Computed values

## P63/mmc V2AlC(0001) on Pm-3m PdCu3(111)
r2SCAN+rVV10 results
interface separation energy: 4.19 J/m2
smallest cross-interface atomic separation: 2.42 angstrom
contact potential difference Φ(film) − Φ(substrate): -0.14 eV

## Si(110) with a ScSi overlayer
r2SCAN results
energy per unit interface area: 1.02 J/m2